DFT results

Compound & Symmetry & System & Functional & Remark & Formation energy per atom [eV atom⁻¹] \\
\hline
Al$_2$CS & P$\bar{4}$m2 & - & DFT (PBEsol) & - & -0.5 \\
PdAsO4 & Cm & - & r2SCAN meta-GGA & - & -0.8 \\
TaVC2 & Pmmn & - & DFT-LDA & - & -0.6 \\
Al$_6$Co$_5$Cr & Cmmm & - & r2SCAN meta-GGA & - & -0.5 \\
Sc2NiCu3 & R-3m & - & r2SCAN meta-GGA & - & -0.3 \\
Al$_2$Cu$_2$S$_2$TeSe & P1 & - & DFT (PBEsol) & - & -0.6 \\
Hf$_4$SSe$_6$Te & Cm & 2D sheet, number of layers: 1 & vdW-DF2 & doubtful: it includes the strain energy of another functional's geometry & -1.2 \\
Al$_3$Ni$_2$Ce & P6/mmm & - & r2SCAN+D4 & - & -0.6 \\